Computed values

r2SCAN meta-GGA gives TiNiGa on top of Ge(110) an interfacial energy of 0.64 J m⁻².